PBEsol, quasi-harmonic to first order run on B2 WTa finished: mean linear thermal expansion at 300 K by PBEsol = 5.4 10⁻⁶/K, mean linear thermal expansion from 300 to 1000 K by PBEsol = 5.7 10⁻⁶/K, mean Grüneisen parameter at 300 K by PBEsol = 1.72
PBEsol, quasi-harmonic to first order run on monoclinic sodium triborate (NaB3O5) (Cc) finished: mean linear thermal expansion at 300 K by PBEsol = 16.4 10⁻⁶/K, mean linear thermal expansion from 300 to 1000 K by PBEsol = 18.0 10⁻⁶/K, mean Grüneisen parameter at 300 K by PBEsol = 0.45